{"formula": "Rb2BeSiSe4", "sg": "No. 70", "xc": "HSE06", "theoretical band gap [eV]": 3.28}
{"formula": "Ag8Si", "sg": "I4/mmm", "xc": "r2SCAN", "density [g/cm³]": 9.672, "mean distance to the nearest neighbour [Å]": 2.851, "lattice constant a [Å]": 8.649, "lattice constant c [Å]": 4.090, "mean distance from the Si site to its 12 nearest neighbours [Å]": 2.864}